Simulation summary

compound  method  remark  ρ$_{KG}$(300 K) [μΩ cm]
amorphous W51Ti49  r²SCAN  a learned potential made the glass; some cells are partly ordered  154
W$_{67}$Ni$_{33}$ glass (at.%)  r²SCAN  a learned potential made the glass; some cells are partly ordered  140
W$_{90}$Si$_{10}$ glass  r²SCAN  a learned potential made the glass; some cells are partly ordered  157
Mo$_{70}$N$_{30}$ glass  r²SCAN  a learned potential made the glass; some cells are partly ordered  174
Ti$_{47}$Zr$_{27}$Ni$_{26}$ glass (at.%)  r²SCAN  a learned potential made the glass  178